{"formula": "Nb4Rh4SbP3", "sg": "P-43m", "xc": "DFT (r2SCAN)", "unit cell volume (12 atoms) [Å³]": 208.8}
{"formula": "YbTh(PO4)2", "sg": "Pc", "xc": "DFT (r2SCAN)", "unit cell volume (24 atoms) [Å³]": 291.6}
{"formula": "Ba3As2O8", "sg": "R-3m", "xc": "r2SCAN+D3(BJ)", "unit cell volume (hexagonal axes) [Å³]": 608.8, "number of formula units Z": 3, "volume per atom [Å³]": 15.61}
{"formula": "YHgV3O8", "sg": "Cmc21", "xc": "PBE+U", "unit cell volume (52 atoms) [Å³]": 676.0}
{"formula": "Y2Pd3ZnSi4", "sg": "P-4m2", "xc": "DFT (r2SCAN)", "unit cell volume (10 atoms) [Å³]": 170.6}
{"formula": "Rb2KTlBr4", "sg": "P2/m", "xc": "hybrid DFT (HSE06)", "unit cell volume (8 atoms) [Å³]": 320.6}
{"formula": "SmAg2Zn", "sg": "R-3m", "xc": "MACE-MPA-0 (machine-learned potential)", "remark": "doubtful: it relaxed to a cell whose proportions differ from the given one's by over 8%", "unit cell volume (hexagonal axes) [Å³]": 259.4, "number of atoms in the cell": 12}
{"formula": "GdRu2", "sg": "P63/mmc", "xc": "vdW-DF-cx", "unit cell volume [Å³]": 209.3, "number of atoms in the cell": 12}
{"formula": "Lu6Te2S", "sg": "P21/c", "xc": "DFT (r2SCAN)", "unit cell volume [Å³]": 462.2, "number of atoms in the cell": 18}
{"formula": "LaMg3", "sg": "Fm-3m", "xc": "DFT-PBEsol", "unit cell volume (Z = 4) [Å³]": 409.4, "volume per atom [Å³]": 25.59}
{"formula": "YTi2Pd8", "sg": "C2/m", "xc": "DFT (r2SCAN)", "unit cell volume [Å³]": 351.6, "number of formula units Z": 2, "volume per atom [Å³]": 15.98}
{"formula": "PbSnSTe", "sg": "P2/m", "xc": "MACE-MPA-0 (machine-learned potential)", "unit cell volume [Å³]": 240.5, "number of formula units Z": 2, "volume per atom [Å³]": 30.07}
{"formula": "Ca2CoIr3", "sg": "R-3m", "xc": "DFT (r2SCAN)", "unit cell volume (hexagonal axes) [Å³]": 309.2, "number of formula units Z": 3}
{"formula": "CsMnFeS3", "sg": "C2221", "xc": "DFT (r2SCAN)", "unit cell volume [Å³]": 645.6, "number of atoms in the cell": 24, "volume per atom [Å³]": 26.90}
{"formula": "Ag2SiTe3", "sg": "Cc", "xc": "DFT (r2SCAN)", "unit cell volume [Å³]": 729.4, "number of formula units Z": 4}
{"formula": "NaTh3", "sg": "Pm-3m", "xc": "DFT-PBEsol", "unit cell volume [Å³]": 121.4, "number of formula units Z": 1}